Simulation summary

| crystal | space group | theory | absorption cross section per unit volume of a small sphere in water from 400 to 700 nm [μm²/μm³] | absorption cross section per unit volume of a small sphere in water from 700 to 1350 nm [μm²/μm³] |
|---|---|---|---|---|
| Zr3NiRh2Al3 | P-62m | DFT-r2SCAN | 13 | 4.0 |
| Ni$_5$ZrSc$_4$ | P4/mmm | DFT-r2SCAN | 18 | 9.6 |
| Au$_6$MgGe | I4/mmm | DFT-r2SCAN | 17 | 3.5 |
| PtSc$_3$Ge$_3$ | C2/m | DFT-r2SCAN | 13 | 6.7 |
| Sn6TeSe5 | C2/m | r2SCAN+rVV10 | 8.5 | 2.0 |
| Al$_4$Ga$_4$Ca$_3$ | Immm | DFT-r2SCAN | 10 | 3.3 |
| Sc$_6$SiTe$_3$S$_2$ | C2/m | DFT-r2SCAN | 17 | 10 |
| Ru$_3$Nb$_2$Zr | Cmmm | DFT-r2SCAN | 8.0 | 5.1 |